{"compound": "Rh5MgY2Ge2", "space_group": "P4/mbm", "method": "r2SCAN", "interband ε2 (0.5 eV)": 64, "interband ε2 (0.75 eV)": 45, "interband ε2 (1 eV)": 35, "interband ε2 (1.25 eV)": 27, "interband ε2 (1.5 eV)": 25, "interband ε2 (2 eV)": 16}
{"compound": "Cu3Sr2As4", "space_group": "P-4m2", "method": "r2SCAN", "interband ε2 (3 eV)": 12, "interband ε2 (5 eV)": 9.7}
{"compound": "Al4Au3Ca2Si", "space_group": "P-4m2", "method": "r2SCAN", "interband ε2 (3 eV)": 12, "interband ε2 (5 eV)": 5.0}
{"compound": "MgAg4Au5", "space_group": "P4/mmm", "method": "r2SCAN", "interband ε2 (3 eV)": 5.3, "interband ε2 (5 eV)": 4.1}
{"compound": "Au6Cu5Si", "space_group": "Immm", "method": "r2SCAN", "interband ε2 (3 eV)": 8.0, "interband ε2 (5 eV)": 5.4}
{"compound": "Ga3Ir2NiZr3", "space_group": "P-62m", "method": "r2SCAN", "interband ε2 (0.5 eV)": 39, "interband ε2 (0.75 eV)": 24, "interband ε2 (1 eV)": 26, "interband ε2 (1.25 eV)": 35, "interband ε2 (1.5 eV)": 31, "interband ε2 (2 eV)": 23}
{"compound": "Pt12Hf3Sc", "space_group": "P4/mmm", "method": "r2SCAN", "interband ε2 (3 eV)": 31, "interband ε2 (5 eV)": 9.7}
{"compound": "La4CSeS2", "space_group": "P2/m", "method": "r2SCAN+rVV10", "interband ε2 (0.5 eV)": 33, "interband ε2 (0.75 eV)": 12, "interband ε2 (1 eV)": 7.5, "interband ε2 (1.25 eV)": 3.9, "interband ε2 (1.5 eV)": 4.0, "interband ε2 (2 eV)": 3.6}
{"compound": "AuHf2ScN", "space_group": "P4/mmm", "method": "r2SCAN", "interband ε2 (0.5 eV)": 12, "interband ε2 (0.75 eV)": 7.9, "interband ε2 (1 eV)": 12, "interband ε2 (1.25 eV)": 19, "interband ε2 (1.5 eV)": 19, "interband ε2 (2 eV)": 17}
{"compound": "AuAgBaSb2", "space_group": "P4/nmm", "method": "r2SCAN+rVV10", "interband ε2 (0.5 eV)": 32, "interband ε2 (0.75 eV)": 16, "interband ε2 (1 eV)": 13, "interband ε2 (1.25 eV)": 7.7, "interband ε2 (1.5 eV)": 5.5, "interband ε2 (2 eV)": 13}
{"compound": "Au4Fe", "space_group": "I4/mmm", "method": "r2SCAN", "interband ε2 (3 eV)": 10, "interband ε2 (5 eV)": 5.7}
{"compound": "NiZr2Si2", "space_group": "C2/m", "method": "r2SCAN", "interband ε2 (0.5 eV)": 47, "interband ε2 (0.75 eV)": 31, "interband ε2 (1 eV)": 26, "interband ε2 (1.25 eV)": 24, "interband ε2 (1.5 eV)": 23, "interband ε2 (2 eV)": 20}
{"compound": "Zn2PdNi", "space_group": "Fm-3m", "method": "r2SCAN", "interband ε2 (0.5 eV)": 39, "interband ε2 (0.75 eV)": 24, "interband ε2 (1 eV)": 16, "interband ε2 (1.25 eV)": 15, "interband ε2 (1.5 eV)": 15, "interband ε2 (2 eV)": 12}
{"compound": "Ca2Au3Bi", "space_group": "P6/mmm", "method": "r2SCAN", "interband ε2 (0.5 eV)": 25, "interband ε2 (0.75 eV)": 24, "interband ε2 (1 eV)": 19, "interband ε2 (1.25 eV)": 16, "interband ε2 (1.5 eV)": 15, "interband ε2 (2 eV)": 11}
{"compound": "Pt2Mg", "space_group": "Pnma", "method": "r2SCAN", "interband ε2 (3 eV)": 12, "interband ε2 (5 eV)": 5.4}
{"compound": "SnBiSr2O6", "space_group": "P21/c", "method": "r2SCAN", "interband ε2 (3 eV)": 2.2, "interband ε2 (5 eV)": 1.1}
{"compound": "AgY2C", "space_group": "R-3m", "method": "r2SCAN", "interband ε2 (3 eV)": 9.3, "interband ε2 (5 eV)": 4.9}
{"compound": "AlMoTi2", "space_group": "Fm-3m", "method": "r2SCAN", "interband ε2 (3 eV)": 22, "interband ε2 (5 eV)": 7.7}
{"compound": "B19 CdAu", "method": "r2SCAN", "interband ε2 (0.5 eV)": 20, "interband ε2 (0.75 eV)": 20, "interband ε2 (1 eV)": 25, "interband ε2 (1.25 eV)": 18, "interband ε2 (1.5 eV)": 16, "interband ε2 (2 eV)": 16}
{"compound": "PtMgLa", "space_group": "Pnma", "method": "r2SCAN", "interband ε2 (0.5 eV)": 75, "interband ε2 (0.75 eV)": 49, "interband ε2 (1 eV)": 47, "interband ε2 (1.25 eV)": 30, "interband ε2 (1.5 eV)": 18, "interband ε2 (2 eV)": 15}
{"compound": "Ga5CuSc6", "space_group": "Cmmm", "method": "r2SCAN", "interband ε2 (0.5 eV)": 17, "interband ε2 (0.75 eV)": 13, "interband ε2 (1 eV)": 18, "interband ε2 (1.25 eV)": 30, "interband ε2 (1.5 eV)": 34, "interband ε2 (2 eV)": 25}
{"compound": "ZnCoLa2N", "space_group": "P4/mmm", "method": "r2SCAN", "interband ε2 (3 eV)": 7.9, "interband ε2 (5 eV)": 6.1}
{"compound": "Sc6GaTe3S2", "space_group": "C2/m", "method": "r2SCAN", "interband ε2 (3 eV)": 7.5, "interband ε2 (5 eV)": 7.2}
{"compound": "ZnCu7Si2", "space_group": "I4/mmm", "method": "r2SCAN", "interband ε2 (3 eV)": 5.2, "interband ε2 (5 eV)": 6.7}
{"compound": "GaCuFeTi", "space_group": "F-43m", "method": "r2SCAN", "interband ε2 (3 eV)": 17, "interband ε2 (5 eV)": 9.9}
{"compound": "InIrRuTi", "space_group": "F-43m", "method": "r2SCAN", "interband ε2 (3 eV)": 34, "interband ε2 (5 eV)": 12}
{"compound": "Rh4Mg3Ge", "space_group": "I4/mmm", "method": "r2SCAN", "interband ε2 (0.5 eV)": 23, "interband ε2 (0.75 eV)": 20, "interband ε2 (1 eV)": 18, "interband ε2 (1.25 eV)": 16, "interband ε2 (1.5 eV)": 18, "interband ε2 (2 eV)": 18}
{"compound": "Y3Cu4Si2", "space_group": "P-62m", "method": "r2SCAN", "interband ε2 (0.5 eV)": 22, "interband ε2 (0.75 eV)": 16, "interband ε2 (1 eV)": 21, "interband ε2 (1.25 eV)": 17, "interband ε2 (1.5 eV)": 18, "interband ε2 (2 eV)": 14}
{"compound": "AlRh5Ca2B2", "space_group": "P4/mbm", "method": "r2SCAN", "interband ε2 (0.5 eV)": 77, "interband ε2 (0.75 eV)": 35, "interband ε2 (1 eV)": 26, "interband ε2 (1.25 eV)": 16, "interband ε2 (1.5 eV)": 14, "interband ε2 (2 eV)": 15}
{"compound": "Sc3IrCu2Al3", "space_group": "P-62m", "method": "r2SCAN", "interband ε2 (3 eV)": 10, "interband ε2 (5 eV)": 9.5}
{"compound": "ScCa", "space_group": "P4/nmm", "method": "r2SCAN", "interband ε2 (0.5 eV)": 45, "interband ε2 (0.75 eV)": 43, "interband ε2 (1 eV)": 35, "interband ε2 (1.25 eV)": 29, "interband ε2 (1.5 eV)": 21, "interband ε2 (2 eV)": 10}
{"compound": "SrPdAl9", "space_group": "P63/mmc", "method": "r2SCAN", "interband ε2 (3 eV)": 18, "interband ε2 (5 eV)": 3.4}